First-principles data

MACE-MPA-0 (machine-learned potential) run on half-Heusler NbRuSb (No. 216) finished: volume of the conventional unit cell = 236.2 Å³, number of formula units Z = 4
r2SCAN run on AgCuCdGeSe4 (I-4) finished: cell volume V = 394.8 Å³, number of atoms in the cell = 16